Calculated properties

[DFT (PBEsol)] ordered Cd0.5Hg0.5S (space group P3m1, #156), (0001) biaxial strain, ε∥ = +1.5%, ε⊥ = 0 (remark: without LO-TO splitting): top zone-centre optical mode = 278 cm-1
[DFT (r2SCAN)] Ruddlesden–Popper NaNdTiO4 (space group P4/nmm, #129): formation energy from the elements = -3.2 eV atom⁻¹
[PET-OMAD-S (machine-learned potential)] Ti3AlGe (space group Pm-3m, #221): Hill shear modulus = 33.83 GPa, Hill-averaged Young's modulus = 90.45 GPa, single-crystal elastic constant C11 = 251.4 GPa, single-crystal elastic constant C12 = 12.76 GPa, single-crystal elastic constant C44 = 9.12 GPa, Hill-averaged Poisson ratio = 0.337
[DFT (r2SCAN)] Sc4SnN3 (space group P3m1, #156): density ρ = 5.02 g cm⁻³, energy above the convex hull of competing phases = 22 meV/atom, cohesive energy of the solid = 6.00 eV atom⁻¹, Fermi-level density of states = 0.21 per eV per atom